cubic antiperovskite Sr<sub>3</sub>BiN, hole carriers by r²SCAN with spin–orbit coupling (remark: The undoped crystal's own electrons and holes change the coefficient by 10 μV/K or more up to 10¹⁸ per cm³ at 600 K and up to 10¹⁹ at 900 K, and the second set's often at heavier doping and lower temperature too. Those values hang on the gap, and on giving electrons and holes the same relaxation time. r2SCAN usually makes a gap too narrow. HSE06 gives these bands a gap of 0.58 eV) => maximum power factor per unit relaxation time (PF/τ) for Seebeck magnitudes ≥ 100 μV/K at 300 K 2.9 ×10¹⁰ W/(m K² s), maximum power factor per unit relaxation time (PF/τ) for Seebeck magnitudes ≥ 100 μV/K at 600 K 7.6 ×10¹⁰ W/(m K² s), maximum power factor per unit relaxation time (PF/τ) for Seebeck magnitudes ≥ 100 μV/K at 900 K 19 ×10¹⁰ W/(m K² s)